According to r2SCAN, monoclinic NpNaO4 [#12] has a volume of the unit cell of 172.7 Å³, a number of atoms in the cell of 12 and a volume per atom of 14.39 Å³.

At the PET-MAD-S 1.6 (machine-learned potential) level, tetragonal niobium carbide (NbC) [#139] shows a volume of the unit cell of 45.57 Å³, a number of atoms in the cell of 4 and a volume per atom of 11.39 Å³.

At the PBE level, Ge7Sn [P3m1] shows a volume of the unit cell of 205.7 Å³ and a number of atoms in the cell of 8.

According to PBEsol, rhombohedral PtSr4O6 [#167] has a volume of the unit cell (hexagonal axes, Z = 6) of 959.6 Å³.